Simulation summary

Task: estimate the r2SCAN, averaged at 300 K result for Tl3SbO4 [P63].
Answer: average hole effective mass 2.78 m0

Task: estimate the r2SCAN+rVV10, averaged at 300 K result for YSc2Se3Cl3 [Pmmn].
Answer: average hole effective mass 0.65 m0

Q: What does r2SCAN, averaged at 300 K give for Hg3(BO3)2 [R-3c, No. 167]?
A: The average hole effective mass is 4.28 m0.

Q: What does a calculation of effective masses (r2SCAN on HSE06+D3's structure, without spin-orbit coupling) give for GaSe [P-3m1, No. 164]?
A: The average hole effective mass is 0.31 m0, the hole effective mass in the lightest direction is 0.13 m0, the m_h* along the heaviest direction is 1.16 m0, the valence-band DOS effective mass is 0.53 m0, the VB1–VB2 splitting at the VBM is 1.59 eV and the minimum energy spacing between the highest and second-highest valence bands near the band edge is 1.49 eV.
Measurements on GaSe (phase not stated) find a hole mass of 0.5 m_e (density-of-states, approximate value, p-type, Hall constant).

Task: estimate the r2SCAN+rVV10, averaged at 300 K result for NaAlSnS4 [I-4, No. 82].
Answer: average hole effective mass 3.66 m0

Q: What does a calculation of effective masses (r2SCAN on HSE06+D3's structure, without spin-orbit coupling) give for 2H-SnS2 [P-3m1, No. 164]?
A: The average hole effective mass is 0.80 m0, the DOS effective mass of electrons m_de is 1.50 m0, the electron effective mass in the lightest direction is 0.36 m0, the m*_e along the heaviest axis is 0.58 m0, the energy separation to the next conduction band at the CBM is 3.39 eV and the valence-band DOS effective mass is 2.92 m0.

Task: estimate the r2SCAN+U+rVV10, averaged at 300 K result for Rb2MnBr4 [I4/mmm, No. 139].
Answer: average hole effective mass 3.08 m0